Calculated properties

With LDA, we obtain for SnSi (space group Cmc2$_{1}$) a unit cell volume of 206.8 Å³, a number of atoms in the cell of 8 and a volume per atom of 25.86 Å³.